When CuFeIO6 in Pc is calculated with r2SCAN, the hole effective mass at 19° from the c* axis is 6.2 m₀, the hole mass 19° off the a-axis is 8.0 m₀ and the m_h* along b is 14 m₀.

When O on the F site (O_F) in BaInGaF6 in P3m1 (3d (0.83, 0.17, 0.47), growth limit minimizing the defect's ΔH_f) is calculated with r2SCAN with HSE06 band edges, the formation energy at the VBM for charge state 0 is 1.61 eV and the formation energy at the VBM for charge state -1 is 3.02 eV.

We ran HSE06 on Cl on the O site (Cl_O) in InAlO3 in P63/mmc (Wyckoff position 4f (1/3, 2/3, 0.09)) and found that its (+1/0) CTL above the VBM is 4.01 eV and its (+1/0) CTL below the CBM is 0.04 eV.

We ran r2SCAN on Zr3CoAu in C2/m and found that its Im ε_inter at ħω = 0.5 eV is 81, its Im ε_inter at ħω = 0.75 eV is 61, its Im ε_inter at ħω = 1 eV is 46, its Im ε_inter at ħω = 1.25 eV is 39, its Im ε_inter at ħω = 1.5 eV is 36 and its Im ε_inter at ħω = 2 eV is 25.

When an O vacancy (V_O) in La2MgNiO6 in R-3 is calculated with r2SCAN with HSE06 band edges (remark: further charges may be stable), the (+2/+1) CTL above the VBM is 1.04 eV, the (+2/+1) CTL below the CBM is 1.63 eV, the (+1/0) CTL above the VBM is 2.22 eV and the (+1/0) CTL below the CBM is 0.46 eV.

We ran r2SCAN+rVV10 on Fr2TlYI6 in Fm-3m and found that its mean Bader charge on francium atoms is 0.88 e, its mean Bader charge on thallium atoms is 0.59 e, its mean Bader charge on yttrium atoms is 1.96 e and its mean Bader charge on iodine atoms is -0.72 e.

When ordered Mg0.5Zn0.5Te in P3m1 is calculated with r2SCAN+rVV10, the B/G ratio is 2.60, the longitudinal sound velocity is 3.78 km/s, the shear-wave speed c_s is 1.90 km/s, the average acoustic velocity is 2.13 km/s, the Debye characteristic temperature is 203 K and the amorphous limit of the lattice thermal conductivity is 0.43 W/(m K).

We ran LDA on perovskite-type Mn4C (ε_[001] = +1.2%, uniaxial) (remark: doubtful) and found that its calculated E_gap is 0.00 eV.